DFT results

Q: What does r2SCAN+D4 give for ZrCl4 (C2/m, monoclinic)?
A: The E_compound − E_competing phases is 30 meV per atom.

Q: What does r2SCAN+U give for NaCuNiF6 (P42/m, tetragonal)?
A: The E_compound − E_competing phases is 35 meV per atom.

Task: estimate the r2SCAN result for Fe2IrTcO8 (P2, monoclinic).
Answer: E_compound − E_competing phases 69 meV per atom, crystal binding energy relative to isolated atoms 5.16 eV atom⁻¹ and electronic density of states at the Fermi level N(EF) 0.23 per eV per atom

Q: What does r2SCAN+rVV10 give for CuCd2I5 (P21/m, monoclinic)?
A: The E_compound − E_competing phases is 12 meV per atom.

Q: What does r2SCAN+rVV10 give for Bi2Ge7Te10 (R3m, rhombohedral)?
A: The E_compound − E_competing phases is 40 meV per atom and the crystal binding energy relative to isolated atoms is 3.17 eV atom⁻¹.

Q: What does r2SCAN give for Rb3AgPdO4 (Cmcm, orthorhombic)?
A: The E_compound − E_competing phases is 6 meV per atom and the crystal binding energy relative to isolated atoms is 3.31 eV atom⁻¹.

Task: estimate the PBE result for MnH2BO3(OH) (P21, monoclinic).
Answer: E_compound − E_competing phases 32 meV per atom

Task: estimate the r2SCAN+rVV10 result for KGa2I3Br4 (P1, triclinic).
Answer: E_compound − E_competing phases 15 meV per atom

Q: What does r2SCAN+U give for BeMnAlO4 (P21/c, monoclinic)?
A: The E_compound − E_competing phases is 6 meV per atom.

Q: What does r2SCAN+D4 give for C3H3N3Cl4 (C2, monoclinic)?
A: The E_compound − E_competing phases is 317 meV per atom.

Q: What does r2SCAN+rVV10 give for BiSeCl (Pnma, orthorhombic)?
A: The E_compound − E_competing phases is 30 meV per atom.

Q: What does PBE give for HfTiNi2Si2 (Pmn21, orthorhombic)?
A: The E_compound − E_competing phases is 9 meV per atom.

Q: What does PBE give for V2H (P4/nmm, tetragonal)?
A: The E_compound − E_competing phases is 9 meV per atom.

Task: estimate the r2SCAN result for Na2SiN2 (Ibam, orthorhombic).
Answer: E_compound − E_competing phases 21 meV per atom

Task: estimate the r2SCANh result for ordered In0.5Al0.5P (P1, triclinic).
Answer: E_compound − E_competing phases 14 meV per atom

Q: What does r2SCAN give for Nd8Ti8O19Se9 (Pm)?
A: The E_compound − E_competing phases is 39 meV per atom.